Sr₂MgGa₂As₄ (strontium magnesium gallium arsenide) (C2/m) by DFT-PBEsol => volume of the conventional unit cell (18 atoms) 422.0 Å³
In₈P₅As₂Sb (R3m) by vdW-DF-C09 => cell volume (hexagonal axes) 1330 Å³, number of formula units Z 3, volume per atom 27.72 Å³
ordered Hf₀.₅Zr₀.₅Se₂ (P-4m2) by WC => volume of the conventional unit cell (6 atoms) 139.5 Å³, volume per atom 23.24 Å³
Zr2InC MAX phase (P63/mmc) by optB86b-vdW => unit cell volume 145.5 Å³, number of formula units Z 2, volume per atom 18.19 Å³
AgInS₂ (AIS) (Ama2) by SevenNet-0+D3(BJ) (machine-learned potential) => conventional cell volume (32 atoms) 781.3 Å³, volume per atom 24.42 Å³
intermetallic SrAg₄ (I4/mmm) by DFT (r2SCAN) => cell volume V 223.0 Å³, number of formula units Z 2
Sn2Ge5Si (P3m1) by DFT (r2SCAN) => unit cell volume 203.6 Å³, number of formula units Z 1
ordered HgS₀.₇₅Se₀.₂₅ (Cm) by DFT-PBEsol => unit cell volume 419.0 Å³, number of atoms in the cell 16, volume per atom 26.19 Å³
hydrophilite (calcium chloride) by MS2 => unit cell volume 169.4 Å³, number of formula units Z 2, volume per atom 28.24 Å³
Ba₂AlNbO₆ (barium aluminum niobate) (P4/mmm) by DFT-PBEsol => cell volume V (Z = 1) 127.7 Å³, volume per atom 12.77 Å³
intermetallic Ba₂PdCuAl₆ (R-3m) by HISS => volume of the unit cell (hexagonal axes, Z = 3) 681.4 Å³, volume per atom 22.71 Å³
Mn₂NiGe (manganese nickel germanide) (P4/mmm) by DFT (r2SCAN) => unit cell volume 53.21 Å³, number of formula units Z 1
Li₅CuO₂S (P4/mmm) by DFT (r2SCAN) => volume of the conventional unit cell 111.2 Å³, number of formula units Z 1
hexagonal lanthanum oxysulfide (P-3m1) by DFT (r2SCAN) => unit-cell volume 98.99 Å³, number of atoms in the cell 5, volume per atom 19.80 Å³
LuCuO₂ (lutetium copper oxide) (R-3m) by MS0 => unit cell volume (hexagonal axes) 175.3 Å³, number of formula units Z 3
U₃ReO₁₂ (uranium rhenium oxide) (Im-3m) by GAM => volume of the conventional unit cell (Z = 2) 547.2 Å³
FeCoAs (iron cobalt arsenide) (P-62m) by DFT (r2SCAN) => unit cell volume 112.1 Å³, number of formula units Z 3
LiScSTe (P3m1) by rSCAN => cell volume V 95.89 Å³, number of formula units Z 1
Rb2USe3 (C2/m) by r2SCAN+rVV10 => cell volume 793.4 Å³, number of formula units Z 4
AgSc16W15N48 (P1) by DFT (r2SCAN) => unit cell volume 930.4 Å³, number of atoms in the cell 80
xenotime erbium orthophosphate by DFT (LDA) => cell volume V 269.3 Å³, number of atoms in the cell 24, volume per atom 11.22 Å³
MgZn₇O₈ (magnesium zinc oxide) (Pm) by rigid-ion Morse (force field) => volume of the conventional unit cell 186.9 Å³, number of formula units Z 1
Cu₂CdSnTe₄ (copper cadmium tin telluride) (P1) by PET-OMAD-S (machine-learned potential) => volume of the unit cell 474.1 Å³, number of formula units Z 2, volume per atom 29.63 Å³
ScInO₃ (scandium indium oxide) (P6₃/mmc) by PET-MAD-S 1.6 (machine-learned potential) => cell volume V (Z = 2) 127.7 Å³
KLaHfTiO₆ (F-43m) by DFT-PBEsol => cell volume (Z = 4) 505.7 Å³
TiSnS₂Se₂ (P-3m1) by PET-OMat-S+D3(BJ) (machine-learned potential) => unit cell volume (12 atoms) 263.7 Å³
Li2MgO2 (Pmma) by hybrid DFT (HSE06) => cell volume (Z = 2) 100.6 Å³
ZrMoN2 (P3m1) by DFT (r2SCAN) => unit cell volume (Z = 3) 133.8 Å³, volume per atom 11.15 Å³
Li8HfO6 (R-3) by PET-OMat-S (machine-learned potential) => unit cell volume (hexagonal axes) 404.0 Å³, number of atoms in the cell 45
Ti₅NbSb₂ (titanium niobium antimonide) (P-4m2) by DFT-PBEsol => unit cell volume (8 atoms) 137.5 Å³
SnGeSi (Cm) by DFT-PBE => unit cell volume (Z = 4) 315.9 Å³
CSi₃ (R3m) by DFT (r2SCAN) => unit cell volume (hexagonal axes, Z = 6) 353.7 Å³